| crystal | space group | case | functional | result | lab value |
|---|---|---|---|---|---|
| Na2SiBr6 | Fm-3m | - | optB86b-vdW | volumetric mass density 3.65 g/cm^3 | - |
| Rb$_{2}$SeCl$_{6}$ | Fm$\bar{3}$m | - | the RPA on formation and cohesion (on PBEsol's orbitals) | cohesive energy in the random-phase approximation 2.38 eV per atom; compound formation energy from RPA total energies -1.26 eV per atom | - |
| NaN3 | R-3m | at 3 GPa | GGA-PBEsol | relative volume change -9.604 % | - |
| ZrIn$_{3}$SiTe | P4/nmm | compare: mixture | BEEF-vdW against the same mixture | BEEF-vdW decomposition energy ΔE$_{d}$ (compound minus competing-phase mixture) 51 meV per atom | - |
| CsRbPb$_{2}$I$_{6}$ | Fm$\bar{3}$m | - | HSEsol | heat of formation -1.05 eV per atom | - |
| Ba$_{15}$SrTi$_{16}$O$_{48}$ | R3m | - | HSE06 hybrid DFT | calculated electronic band gap 3.80 eV | - |
| CsYSe$_{2}$ | R$\bar{3}$m | - | the Bethe-Salpeter equation (on r2SCAN's bands) | S$_{1}$ exciton binding energy (BSE) 0.359 eV; energy of the first bright exciton relative to the lowest singlet exciton 0.000 meV; offset above S$_{1}$ of the lowest singlet exciton that is not optically dark 0.000 meV; total oscillator strength density of the lowest-lying bright exciton 0.43 per nm³; polarization-maximized oscillator strength of the lowest bright excitonic transition 0.6 per nm³; ΔE$_{ST}$ 93.7 meV | - |
| ordered W$_{0.5}$Mo$_{0.5}$S$_{2}$ | P$\bar{6}$m2 | - | MACE-MPA-0+D3(BJ) (machine-learned potential) | mean atomic volume 17.9 Å³/atom | - |
| LiFeO2 | Pna21 | bands: r2scan | constrained RPA (on r2SCAN's bands without spin) | partially screened Coulomb interaction U of the frontier d bands (cRPA) 5.4 eV; Hund's exchange J$_{H}$ of the frontier d bands from constrained RPA 0.47 eV; correlation strength U/W of the frontier d bands from constrained RPA 1.81; ratio of the intersite electron-transfer energy cost to the hopping-induced orbital broadening 4.04 | - |
| SrCa2Bi2 | Pnma | - | r2SCANh | calculated minimum direct band gap 1.01 eV; volumetric mass density 5.37 g/cm^3; energy above the lowest-energy combination of other phases 52 meV per atom | - |
| MgCrO$_{2}$ | I4/mcm | - | r2SCAN+U | volumetric mass density 4.19 g/cm^3; energy above the lowest-energy combination of other phases 236 meV per atom | - |
| Ra2TiMoO6 | I4/mmm | - | r2SCAN+U | magnetization M 0.00 μB per atom | - |
| β-BiF$_{3}$ (100) | - | 9.8 Å thick film | GGA-PBEsol | surface EA 3.32 eV | - |
| SnGeS2Se2 | Pm | sheet, 2 layers | PBE+D3(BJ) | energy of cleavage 0.37 J/m² | - |
| cubic GaP | - | - | revTPSS | directional harmonic mean hole mass ⟨1/m$_{h}$*⟩⁻¹ 0.215 m0 | hole mass = 0.5 m_e (298 K) |
| Rb$_{4}$OI$_{2}$ | I4/mmm | - | r2SCAN+rVV10 | heat of formation -1.50 eV per atom | - |